DFT (r2SCAN) gives orthorhombic Sc3HfSi8 (scandium hafnium silicide) (No. 25) a Drude plasma energy ħΩ_p of 4.55 eV, an rms electron group velocity at EF of 6.76 ×10⁵ m/s, a resistivity–mean free path product (ρλ) of 17.0 ×10⁻¹⁶ Ω m², a min. plasma freq. of 2.61 eV, a Drude plasma energy (maximum over directions) of 5.38 eV and a best-axis ρλ of 12.4 ×10⁻¹⁶ Ω m².
r2SCAN+rVV10 gives ZnGaAlTe4 (I-4) an rms displacement of Zn along c at 298 K of 0.126 Å, a 298 K rms displacement ⟨u_⊥c²⟩^(1/2) of zinc atoms of 0.121 Å, an rms displacement of Ga along c at 298 K of 0.112 Å, a 298 K rms displacement ⟨u_⊥c²⟩^(1/2) of gallium atoms of 0.109 Å, an rms displacement of Al along c at 298 K of 0.105 Å and a 298 K rms displacement ⟨u_⊥c²⟩^(1/2) of aluminum atoms of 0.116 Å.
LDA (VWN) predicts that A15 V3Ni (in the V3Ir lattice) (remark: doubtful) has a magnetic moment of 0.00 Bohr magnetons per atom.
SevenNet-l3i5 (machine-learned potential) predicts that rhombohedral Mg4Cd3Se5Te2 (No. 160) has a mean atomic volume of 23.7 Å³ per atom.
hybrid DFT (HSE06) predicts that Cs3Sb2Br9 (P-3m1) has a calculated band-gap energy of 2.38 eV. Measurements on it find an optical gap of 2.3 eV (trigonal).
DFT (r2SCAN) predicts that cubic CaPdCu4 intermetallic (No. 216) has a Drude plasma energy ħΩ_p of 4.94 eV, an rms electron group velocity at EF of 7.16 ×10⁵ m/s and a resistivity–mean free path product (ρλ) of 14.6 ×10⁻¹⁶ Ω m².
DFT (r2SCAN) predicts that a neutral Ta vacancy (6-fold site) in Ta3Si2 (P4/mbm) (30-atom cell, Si-rich) has an E_form of 1.03 eV.
r2SCAN with HSE06 band edges gives Cu_{Ba} in orthorhombic BaCuScS3 (barium copper scandium sulfide) (No. 63) (at the allowed chemical potentials that minimize its formation energy) an energy of defect formation with the Fermi level at the gap centre of 0.03 eV.
r2SCAN+U shifted to the HSE06 gap gives NiCo3F8 (P1) a n∞ of 1.49, an ε_inf of 2.21, a refractive index n (λ = 589 nm) of 1.50, an optical birefringence (λ → ∞) of 0.027, a double refraction for 589 nm light of 0.029 and an Abbe's number of 58.
DFT (PBEsol) gives monoclinic MgLi2SiS2Se2 (No. 5) a crystallographic density Dx of 2.807 g cm⁻³, a ⟨dNN⟩ of 2.280 Å, a lattice constant a of 12.40 Å, a b-axis length of 5.524 Å, a length of lattice vector c of 5.509 Å and an angle between the a and c axes of the conventional cell of 115.3 degrees.
DFT (r2SCAN) gives tetragonal LaNbGe (lanthanum niobium germanide) (No. 129) an ε″ (interband, 0.5 eV) of 22, an ε″ (interband, 0.75 eV) of 18, an ε″ (interband, 1 eV) of 17, an ε″ (interband, 1.25 eV) of 17, an ε″ (interband, 1.5 eV) of 19 and an ε″ (interband, 2 eV) of 21.
DFT (r2SCAN) gives AgZn2AlSe4 (I-42m) a highest longitudinal piezoelectric constant e of 0.08 C/m2, a largest longitudinal piezoelectric charge coefficient of 1.3 pC/N, a largest shear piezoelectric strain coefficient of 3.1 pC/N, an unsigned hydrostatic piezo coefficient dh of 0.0 pC/N, a maximum longitudinal piezoelectric voltage coefficient of 15.4 mV m/N and a maximum k_t² of 0.1 %.